Calculated properties

* Sn2SrSb2As4 in P-3m1: G0W0 from HSE06 with spin-orbit coupling E_inv (G0W0, negative for inverted bands) -0.80 eV, energy margin of the topological classification (G0W0) 0.53 eV, lasting inversion energy from one-shot GW -0.53 eV